With r²SCAN, we obtain for LiSc$_{6}$Ir$_{5}$ [Immm, orthorhombic] (remark: with most of the surface rearranged) an elongation of the equilibrium shape of 1.01, a flatness of the equilibrium shape of 1.04, a share of the equilibrium shape on its main form of face of 26 %, a mean surface energy of the equilibrium shape of 1.799 J/m², a formation energy of a 5 nm particle of -0.755 eV per atom and a sphericity of the equilibrium shape of 0.97. With r²SCAN, we obtain for HfTi$_{2}$C$_{3}$ [Immm, orthorhombic] an elongation of the equilibrium shape of 1, a flatness of the equilibrium shape of 1, a share of the equilibrium shape on its main form of face of 67 %, a mean surface energy of the equilibrium shape of 1.768 J/m², a formation energy of a 5 nm particle of -0.786 eV per atom and a sphericity of the equilibrium shape of 0.81. With r2SCAN+rVV10, we obtain for Bi2ZnO4 [C2/m] an elongation of the equilibrium shape of 1.038, a flatness of the equilibrium shape of 1.53, a share of the equilibrium shape on its main form of face of 39 %, a mean surface energy of the equilibrium shape of 0.51 J/m², a formation energy of a 5 nm particle of -1.313 eV per atom and a sphericity of the equilibrium shape of 0.84.